DFT results

Calculations on orthorhombic VOH3 (Aem2) with HSE06+D3(BJ) yield a largest atomic spin magnetic moment of 1.896 μB.
With PBEsol+DMFT, we obtain for ZrTiNb2N4 (P3m1) a largest local d moment surviving at long times in the paramagnet of 0.112 μB and a largest instantaneous d-shell moment m_inst of 1.573 μB.
Calculations on Ca2MnGaS5 (Cmc21) with r2SCAN meta-GGA yield a hole effective mass along b of 0.77 m₀, a hole effective mass along a of 1.9 m₀ and a c-axis hole effective mass of 43 m₀.
With r2SCAN+rVV10, we obtain for tetragonal TlGdSe4 (P4/nbm) a hull distance of 0.0 meV atom⁻¹, a cohesive energy of 3.96 eV/atom, a crystal density of 7.00 g/cm3 and a spin-orbit-corrected formation energy per atom of -1.026 eV/atom.